First-principles data

r2SCAN run on YZr2Al2 [P4/mbm, #127] finished: shear modulus = 62.5 GPa, Young's modulus = 153 GPa, Poisson ratio = 0.22, density = 4.91 g/cm³, hydrostatic bulk modulus = 90.5 GPa, universal anisotropy index = 0.25
MACE-MPA-0+D3(BJ) (machine-learned potential) run on C2H6Hg2O6S2 [C2/c, #15] finished: lowest optical phonon at the zone centre (negative if imaginary) = 28.53 cm⁻¹